Simulation summary

We ran r2SCAN+U on Cs2LiPuCl6 (Fm-3m, cubic) and found that its quadrupole coupling size (Li) is 0.015 MHz, its highest NQR line (Li) is 0.007 MHz, its field gradient Vzz (Cl) is 4.22 ×10²¹ V/m², its field gradient's asymmetry (Cl) is 0.04, its quadrupole coupling size (Cl) is 8.33 MHz and its highest NQR line (Cl) is 4.17 MHz.
When NaRhF4 (P21/c) is calculated with DFT-r2SCAN, the electrons per atom (filled shells, Rh 4d) is 7.1, the band centre from the valence band top (filled shells, Rh 4d) is -1.98 eV, the electrons per atom (filled shells, F 2p) is 5.6 and the band centre from the valence band top (filled shells, F 2p) is -4.32 eV.
When ZnBe2Te3 (Cc, monoclinic) is calculated with DFT-HSE06, the calculated least direct gap is 3.12 eV and the calculated band gap with spin-orbit coupling is 2.44 eV.
We ran r2SCAN+rVV10 on the cubic ZrN(100)/orthorhombic Cs2S3(110) interface (remark: this method failed a lab check: work of separation) and found that its work of separation is 0.43 J/m².
We ran r2SCAN+rVV10 on the tetragonal La2O2Te(101)/tetragonal SnO2(110) interface and found that its work of separation is 0.985 J/m², its shortest distance across is 2.41 Å and its interface dipole is -2.51 eV.
When V2WRu (Fm-3m, cubic) (under 3 GPa) is calculated with DFT (LDA) (remark: without LO-TO splitting), the highest zone-center phonon is 272 cm⁻¹.
We ran r2SCAN+rVV10 on NaHoSe2 (R-3m, rhombohedral) (temp. 600 K) and found that its median speed (heat carriers along the best direction) is 1.4 km/s and its median lifetime (heat carriers along the best direction) is 5.4 ps.
When Cs2SrPuO6 (Fm-3m, cubic) is calculated with DFT-r2SCAN, the r2SCAN gap without the coupling is 0.68 eV.
When Au7Zn2Al (P3m1, trigonal) is calculated with DFT-r2SCAN, the interband ε2 (0.5 eV) is 130, the interband ε2 (0.75 eV) is 64, the interband ε2 (1 eV) is 28, the interband ε2 (1.25 eV) is 16, the interband ε2 (1.5 eV) is 9.9 and the interband ε2 (2 eV) is 4.9.
When RbOsH2Br8 (P-1, triclinic) is calculated with r2SCAN+rVV10, the electron density of states mass is 5.6 m_e, the effective density of conduction states at 300 K is 3.4e+20 per cm³, the distance to the next conduction band of its spin is 0.08 eV, the hole mass is 7.6 m_e, the hole density of states mass is 7.5 m_e and the effective density of valence states at 300 K is 5.2e+20 per cm³.
When KPuO3Cl (P21/m, monoclinic) is calculated with DFT-r2SCAN, the formation energy is -2.5 eV per atom.
When BaBPO5 (P3221, trigonal) is calculated with PBE0, the calculated least direct gap is 8.28 eV, the calculated band gap with spin-orbit coupling is 8.28 eV, the density is 4.18 g/cm³ and the energy above competing phases is -19 meV/atom.
We ran r2SCAN+U on PbCu4(AsO4)3 (P-1, triclinic) and found that its energy above hull is 0.0 meV/atom, its density is 5.85 g/cm³ and its formation energy with spin-orbit coupling is -1.220 eV/atom.
We ran r2SCAN+D3(BJ) on ZrPt2S2Se4 (P3m1) and found that its formation energy is -0.9 eV per atom.
We ran DFT-r2SCAN on Sr2NbN3 (C2/c, monoclinic) and found that its electronic permittivity is 5.55, its ionic permittivity is 9.27, its refractive index is 2.36, its birefringence is 0.072, its reflectance below the gap is 0.163 and its electronic polarisability is 15.3 Å³ per formula unit.
When Li3NpPu2Te6 (C2/m) is calculated with r2SCAN+rVV10 shifted to the HSE06 gap, the refractive index at 589 nm (perpendicular to the ab plane) is 2.90, the refractive index at 589 nm (at 40° from b) is 3.40 and the refractive index at 589 nm (at 40° from a) is 3.55.
We ran DFT-HSE06 on the B–Ga complex (B_Al–Ga_Al) in 2H-AlN and found that its binding energy (positive if they attract) (B_Al(+1) + Ga_Al(0) → B_Al–Ga_Al(+1)) is 0.06 eV and its binding energy (positive if they attract) (B_Al(0) + Ga_Al(0) → B_Al–Ga_Al(0)) is 0.07 eV.
We ran DFT-r2SCAN on Ca3Pt4As4 (Pmmm) and found that its nearest neighbours (Pt–As) is 2.40 Å, its nearest neighbours (Ca–As) is 3.13 Å and its nearest neighbours (Ca–Pt) is 3.13 Å.
When YAgSe2 (P-421m, tetragonal) is calculated with r2SCAN+SOC, the undoped conductivity over relaxation time (900 K) is 0.00081 ×10¹⁸ per Ω m s.
We ran r2SCAN+SOC on AgZn2InTe4 (I-42m) (remark: The undoped crystal's own electrons and holes change the coefficient by 10 μV/K or more up to 10¹⁸ per cm³ at 900 K, and the second set's often at heavier doping and lower temperature too. Those values hang on the gap, and on giving electrons and holes the same relaxation time. r2SCAN usually makes a gap too narrow. HSE06 gives these bands a gap of 1.28 eV) and found that its undoped carriers of each sign (600 K) is 1.8e+15 per cm³ and its undoped carriers of each sign (900 K) is 6.9e+16 per cm³.
When Rb2TlPaBr8 (P2/m) is calculated with r2SCAN+rVV10, the energy above hull is 97 meV/atom, the cohesive energy is 3.44 eV/atom, the density is 4.12 g/cm³ and the formation energy with spin-orbit coupling is -1.535 eV/atom.
In experiments on CuFeS2 (I-42d), the ordered moment is 3.85 μB (for Fe). When CuFeS2 (I-42d, tetragonal) is calculated with OFR2, the spin moment of Fe is 3.04 μB.
We ran DFT-r2SCAN on Hg2Cd3SeS4(101) (I-4m2, tetragonal) and found that its surface energy is 0.4 J/m².
When V6AuAl (Pm-3, cubic) is calculated with DFT-r2SCAN, the mean Bader charge (V) is 0.41 e, the mean Bader charge (Au) is -2.04 e and the mean Bader charge (Al) is -0.41 e.